Within r2SCAN, CrGe (space group P213) is found to have a magnetic moment per formula unit of 0.00 μB.
the praseodymium nickel germanide PrNiGe (space group Pnma) was studied in r2SCAN (remark: 4f moments left out), where its magnetic moment per formula unit equals 0.00 μB.
the cesium lead mercury fluoride Cs2PbHgF6 (space group Fm-3m) was studied in r2SCAN, where its magnetic moment per formula unit equals 0.00 μB.
the neptunium telluride Np2Te5 (space group P42/nmc) was studied in HSE06 (remark: doubtful: the k-mesh, or the interpolation on it, may be too coarse; another spin order may be lower), where its magnetic moment per formula unit equals 6.99 μB.